First-principles data

compound, space group, method, result
tetragonal PtNi₆Al, P4/mmm, PBEsol, unit-cell volume 90.14 Å³; number of formula units Z 1
orthorhombic NbMo, Cmmm, PBEsol, unit-cell volume 65.05 Å³; number of atoms in the cell 4
tetragonal Cr₂TiNb₁₆VO₁₄, P4/mmm, r²SCAN, unit-cell volume 437.9 Å³; number of atoms in the cell 34; volume per atom 12.88 Å³
Ni2Cu3Al3, P-6m2, PET-OMat-S (machine-learned potential), unit-cell volume 105.5 Å³; number of formula units Z 1
Cs2CdAsH, P21/m, PBEsol, unit-cell volume (10 atoms) 332.1 Å³
cubic Ti₃MnCr₄, Im3̄m, MACE-MPA-0 (machine-learned potential), unit-cell volume (Z = 2) 215.3 Å³
monoclinic SrAuAg, C2/m, PBEsol, unit-cell volume 288.9 Å³; number of atoms in the cell 12
rhombohedral Sr₃Ag₂Ga₇, R3̄m, r²SCAN, unit-cell volume (hexagonal axes) 770.0 Å³; number of formula units Z 3; volume per atom 21.39 Å³